[WC] ZnPbS2 (P4/mmm) (remark: doubtful: it includes the strain energy of another functional's geometry): ΔH_mix relative to PbS (Fm-3m) and ZnS (Fm-3m) = 205.3 meV per atom